First-principles data

r2SCAN+rVV10 gives CSe2 (carbon diselenide) (space group Pa-3) (at 3 GPa) a volume of 24.1 Å³/atom. r2SCAN + spin-orbit coupling gives positive charge carriers (holes) in LaTiO2N (lanthanum titanium oxynitride) (space group I2_12_12_1) a Seebeck coefficient at 900 K (doping 1e+18 per cm³) of 722 μV/K, a Seebeck coefficient at 900 K (doping 1e+19 per cm³) of 524 μV/K, a Seebeck coefficient at 900 K (doping 1e+20 per cm³) of 327 μV/K and a Seebeck coefficient at 900 K (doping 1e+21 per cm³) of 137 μV/K.